Computed values

We ran DFT (PBEsol) on Ti3VTe6 (#148) (remark: without LO-TO splitting) and found that its highest zone-center phonon is 276 cm-1. When Zr4CuSi (#124) is calculated with r2SCAN meta-GGA, the calculated band gap is 0.00 eV. When Hf2ZrNi9 (P4/mmm) is calculated with r2SCAN meta-GGA, the calculated band gap is 0.00 eV. We ran r²SCAN + SOC on CB electrons in 8H-ZnS and found that its Seebeck coefficient at 600 K (doping 1e+18 per cm³) is -379 μV/K and its Seebeck coefficient at 600 K (doping 1e+19 per cm³) is -195 μV/K. When GeZrTi2O8 (#89) is calculated with SevenNet-l3i5 (machine-learned potential), the volume is 10.2 Å³/atom. We ran r²SCAN+U on colquiriite-type LiCaNiF6 and found that its magnetic moment is 0.00 μB/atom. We ran r2SCAN meta-GGA on LaPtCrO6 (#163) and found that its nearest neighbours (Cr–O) is 1.88 Å, its nearest neighbours (Pt–O) is 1.98 Å and its nearest neighbours (La–O) is 2.45 Å. When Mg3Y2Hf (#123) is calculated with HSE06 hybrid DFT, the lowest optical phonon at the zone centre (negative if imaginary) is 75.59 cm⁻¹. When a N atom occupying an O lattice site (N_O) in NZP-type RbZr2(PO4)3 (36f (0.05, 0.21, 0.2)) is calculated with r²SCAN with HSE06 band edges, the unpaired electrons (charge +1) is 2, the unpaired electrons (charge 0) is 1 and the unpaired electrons (charge -1) is 0.00. When SrAgZnGa2 (#119) is calculated with r2SCAN meta-GGA, the absorption of a small sphere in water (400 to 700 nm) is 21 μm²/μm³ and the absorption of a small sphere in water (700 to 1350 nm) is 6.3 μm²/μm³. We ran r²SCAN+U on Sr3Co2O6 (C2/c) and found that its electrons per atom (filled shells, Co 3d) is 7.0, its band centre from the valence band top (filled shells, Co 3d) is -3.24 eV, its electrons per atom (filled shells, O 2p) is 5.2 and its band centre from the valence band top (filled shells, O 2p) is -2.28 eV. We ran r²SCAN+rVV10 on NaTlCa2I6 (#146) and found that its mean Bader charge (Na) is 0.87 e, its mean Bader charge (Tl) is 0.60 e, its mean Bader charge (Ca) is 1.53 e and its mean Bader charge (I) is -0.76 e.